| crystal | symmetry | case | theory | average volume per atom [Å^3/atom] |
|---|---|---|---|---|
| orthorhombic B2 Co2 Mg1 | #70 | - | DFT (r2SCAN) | 10.8 |
| tetragonal Co1 Pd6 Zn1 | #123 | - | DFT (r2SCAN) | 14.4 |
| monoclinic Ba2 Fe1 O4 | #14 | - | r2SCAN+U | 17.0 |
| TiFePd6 | P4/mmm | - | DFT (r2SCAN) | 14.6 |
| tetragonal Cd1 Mg1 Se2 | #115 | +0.75% isotropic strain within the (100) plane | DFT (r2SCAN) | 27.8 |
| orthorhombic In1 Sc2 Zr1 | #47 | - | DFT (r2SCAN) | 23.1 |
| monoclinic Be2 Ge2 P3 Sb1 | #5 | - | DFT (LDA) | 18.5 |
| tetragonal Be8 Mg8 P32 Sn15 Ti1 | #81 | - | r2SCANh | 22.1 |